formula, space group, theory, remark, total spin moment [μB per formula unit]
NbTiMg₂O₆, "R3, rhombohedral", r2SCAN, another spin order may be lower, 1.0
MgSi₂B₁₂, "Pbam, orthorhombic", r2SCAN, -, 0.00
GaSc₄S₃, "C2/m, monoclinic", r2SCAN, -, 0.00
Ga₃Al₃Mn₂, "C222, orthorhombic", PBEsol, another spin order may be lower, 3.66